Calculated properties

ordered Ga0.125Al0.875N (No. 8), antisite nitrogen on the aluminum sublattice (N_Al), 4b site (0.25, 0.25, 0.5)
functional: HSE06 hybrid DFT
(-/2-) CTL above the VBM: 3.87 eV
(-/2-) CTL below the CBM: 1.36 eV
(2-/3-) CTL above the VBM: 4.00 eV
(2-/3-) CTL below the CBM: 1.23 eV
(3-/4-) CTL above the VBM: 5.16 eV
(3-/4-) CTL below the CBM: 0.07 eV

MgGa2Al2 intermetallic (No. 139)
functional: r2SCAN meta-GGA
average volume per atom: 18.6 Å^3/atom

ordered Mg0.2Cd0.8Se (No. 82), nitrogen dopant on a selenium site (N_Se), Wyckoff site 8g, x = 0.1, y = 0.8, z = 0.76
functional: r2SCAN+rVV10 with HSE06 band edges
(2+/+) CTL above the VBM: 0.01 eV
(2+/+) CTL below the CBM: 1.94 eV
(0/-) CTL above the VBM: 0.33 eV
(0/-) CTL below the CBM: 1.61 eV

Sc4Mg3Ga (P4/mmm)
functional: r2SCAN meta-GGA
Bader volume averaged over Sc sites: 16.6 Å³
Bader volume averaged over Mg sites: 25.9 Å³
Bader volume averaged over Ga sites: 31.8 Å³

zinc-blende indium monophosphide (No. 216), nitrogen–oxygen defect pair (N_P–O_P)
functional: r2SCAN meta-GGA
association energy for (N_P-O_P) (q = +1) from N_P (q = 0) + O_P (q = +1) (> 0 is attractive): 0.02 eV
association energy for (N_P-O_P) (q = 0) from N_P (q = 0) + O_P (q = 0) (> 0 is attractive): 0.05 eV

Cr6Rh5Ir (Immm)
functional: r2SCAN meta-GGA
formation energy per atom: -0.17 eV/atom

Mg6IrZn12 intermetallic (No. 148)
functional: r2SCAN meta-GGA
principal EFG component Vzz at the Mg site: -1.63 ×10²¹ V/m²
ηQ(Mg): 0.58
magnitude of CQ(Mg): 7.85 MHz
frequency of the uppermost Mg NQR line: 2.23 MHz

Sc3PSe2 (No. 12)
functional: r2SCAN meta-GGA
optical reflectivity R at 450 nm: 24 %
optical reflectivity R at 550 nm: 19 %
optical reflectivity R at 633 nm: 19 %
optical reflectivity R at 650 nm: 21 %

Na2MgPb intermetallic (No. 194), electrons
functional: r2SCAN + spin-orbit coupling
remark: The undoped crystal's own electrons and holes change the coefficient by 10 μV/K or more up to 10²⁰ per cm³ at 300 K, up to 10²⁰ at 600 K and up to 10²⁰ at 900 K, and the second set's often at heavier doping and lower temperature too. Those values, of which some even have their sign reversed, hang on the overlap, and on giving electrons and holes the same relaxation time. r2SCAN can close a real gap. HSE06 gives these bands no gap
peak τ-scaled power factor σS²/τ at 900 K under the constraint abs(S) ≥ 100 μV K⁻¹: 49 ×10¹⁰ W/(m K² s)

NaAl2S3I (No. 8)
functional: r2SCAN meta-GGA
minimum optical phonon frequency ω_min at the Γ point (imaginary modes negative): 38.95 cm^-1
average high-frequency dielectric constant: 3.700
polarization-averaged long-wavelength refractive index: 1.924

Cd4MnSe2Te3 (No. 44)
functional: r2SCAN meta-GGA
remark: not the ground state
computed bandgap energy: 0.77 eV

orthorhombic LiB3O5 (100) on top of spinel ZnAl2S4 (110)
functional: r2SCAN+rVV10
ideal work of separation (W_sep): 0.99 J m-2
shortest nearest-neighbor distance across the interface: 1.85 angstrom
dipole potential step across the interface: -3.60 eV

Ba2Mg6Au3 (P-62m)
functional: r2SCAN meta-GGA
partial DOS of Ba 5d states at EF per eV and Ba atom: 0.99
partial DOS of Au 5d states at EF per eV and Au atom: 0.042

Sc6NiPt3Cu6 (P-6), at 6 GPa
functional: r2SCAN meta-GGA
average volume per atom: 16.0 Å^3/atom

bismuth manganese ruthenium oxide Bi2MnRuO8 (No. 65), 300 K
functional: r2SCAN+U
remark: metallic, and in good metals electrons carry most of the heat; the lattice part leaves out scattering by electrons, so may be too high
κ_lat (a axis): 9.3 W/(m·K)
lattice thermal conductivity along [010]: 6.4 W/(m·K)
lattice part of the thermal conductivity along c: 8.8 W/(m·K)

MgGa intermetallic (No. 12), ε_[001] = +1.6%, uniaxial
functional: r2SCAN meta-GGA
remark: doubtful: the cells may differ in a second way, such as a distortion that only some of them made, so their differences needn't come from the stated change
average Poisson strain: -0.732 %

amorphous indium-silicon-tellurium (11 at.% In, 21 at.% Si and 68 at.% Te)
functional: r2SCAN+rVV10
remark: a learned potential made the glass
mass per unit volume: 4.869 g/cc
Young's modulus E: 19.550 GPa
mean coordination: 2.763
average bond length d_avg: 2.652 angstrom
formation energy per atom: -0.067 eV/atom

Ag2MgSiSe4 (No. 121)
functional: r2SCAN+rVV10
highest phonon frequency ω_max: 437 cm^-1
highest Γ-point LO phonon wavenumber: 437 cm^-1
average phonon frequency ⟨ω⟩: 166 cm^-1
Debye temperature ΘD based on the mean phonon frequency ⟨ω⟩: 318 K
widest phononic band gap: 102 cm^-1
E_ZPE: 30.9 meV/atom

Ca2Rh5InGa2 (P4/mbm)
functional: r2SCAN meta-GGA
ωp: 3.04 eV
RMS Fermi velocity: 4.01 ×10⁵ m/s
λ × ρ0: 24.0 ×10⁻¹⁶ Ω m²
smallest intraband plasma frequency: 2.87 eV
maximum plasma frequency: 3.36 eV
ρ × λ (best axis): 18.3 ×10⁻¹⁶ Ω m²

C17H12N2O (No. 2)
functional: r2SCAN+rVV10
energy above hull (E_hull): 273 meV/atom
energy of cohesion: 5.32 eV/atom
crystal density: 1.38 g/cc

As4SiS8 (No. 216), at 1 gigapascals
functional: r2SCAN meta-GGA
minimum optical phonon frequency ω_min at the Γ point (imaginary modes negative): 49.42 cm^-1
average high-frequency dielectric constant: 10.15
polarization-averaged long-wavelength refractive index: 3.186
linear birefringence (e-ray index minus o-ray index): 0.000

ordered Hf0.5Ti0.5N (No. 141)
functional: r2SCAN meta-GGA
resistivity temperature coefficient α at 300 K: 0.40 % per K
electrical resistivity at 77 K: 3.3 uOhm cm
300 K resistivity of a 8 nm line along the most conductive of the three axes: 29 uOhm cm
current-weighted electron mean free path at 300 K: 2.8 nm
Drude relaxation time at 300 K: 3.5 fs
electronic thermal conductivity κe at 300 K estimated using the Wiedemann-Franz law: 28 W/(m·K)

yttrium titanium silicide YTiSi (No. 129)
functional: r2SCAN meta-GGA
principal EFG component Vzz at the Y site: -3.08 ×10²¹ V/m²
ηQ(Y): 0.00
principal EFG component Vzz at the Ti site: -0.83 ×10²¹ V/m²
ηQ(Ti): 0.00
magnitude of CQ(Ti): 4.97 MHz
frequency of the uppermost Ti NQR line: 1.06 MHz

SrMg9Al2 intermetallic (No. 141)
functional: r2SCAN meta-GGA
distance between the nearest magnesium and aluminum atoms: 2.93 angstrom
distance between the nearest strontium and magnesium atoms: 3.74 angstrom